Computed values

When CsCaN3O6 [R3] is calculated with r2SCAN, the average QTAIM charge of Cs is 0.93 e, the average QTAIM charge of Ca is 1.64 e, the average QTAIM charge of N is 0.45 e and the average QTAIM charge of O is -0.65 e.